Values from experiment

Cu2CoSiS4 (stannite, I-42m, Z = 2, 300 K) | measured | unit cell volume 287 Å³